First-principles data

ZnGe2P2 [P1]
functional: r2SCAN+rVV10
volume of the conventional unit cell: 406.4 Å³
number of formula units Z: 4
volume per atom: 20.32 Å³

YNbO4 [P-4m2]
functional: revPBE
unit cell volume: 72.64 Å³
number of formula units Z: 1

Mg2MnWO6 [P2_1/c]
functional: r2SCAN+U
conventional cell volume (20 atoms): 214.0 Å³

Mo2BrF5 [Cm]
functional: r2SCAN+rVV10
unit-cell volume (Z = 2): 270.6 Å³
volume per atom: 16.91 Å³

ThRu2Si2 [I4/mmm]
functional: MS2
cell volume: 168.9 Å³
number of atoms in the cell: 10
volume per atom: 16.89 Å³

Na3BiNi2O6 [C2/m]
functional: PBE+U
conventional cell volume: 282.7 Å³
number of formula units Z: 2
volume per atom: 11.78 Å³

PtSnSb [P2_13]
functional: GGA-PBEsol
unit cell volume: 273.0 Å³
number of formula units Z: 4

Zn6SeSTe4 [C222]
functional: GGA-PBE
unit cell volume: 643.5 Å³
number of formula units Z: 2

PtReS4 [P2/m]
functional: rev-vdW-DF2
unit cell volume: 108.2 Å³
number of atoms in the cell: 6

wurtzite SiC
functional: LDA
unit cell volume (Z = 2): 40.83 Å³

MgGeN2 [P3m1]
functional: GGA-PBE
unit cell volume (Z = 1): 49.39 Å³

Cd3BiI3 [Pm]
functional: HSE12s
volume of the conventional unit cell: 309.2 Å³
number of formula units Z: 1

SnS2 [Pmmn]
functional: HSE06+D3
unit-cell volume (24 atoms): 528.5 Å³

LiNO3 [R-3c]
functional: r2SCAN0
unit cell volume (hexagonal axes): 278.1 Å³
number of formula units Z: 6

Ag2CuSn [Pm]
functional: SevenNet-0 (machine-learned potential)
volume of the conventional unit cell (Z = 2): 142.6 Å³

TaRhCu2 [I-4m2]
functional: r²SCAN
unit cell volume (8 atoms): 108.4 Å³
volume per atom: 13.55 Å³